Simulation summary

| compound | space group | functional | result |
|---|---|---|---|
| WGa$_{15}$Zn$_{8}$O$_{32}$ | #166 | PBEsol | density 6.40 g/cm³; energy above competing phases 48 meV/atom; states at Fermi level 0.13 per eV per atom |
| Au$_{5}$La$_{3}$Si$_{2}$ | #6 | r2SCAN | density 10.46 g/cm³; energy above competing phases 28 meV/atom; cohesive energy 4.67 eV/atom; states at Fermi level 0.45 per eV per atom |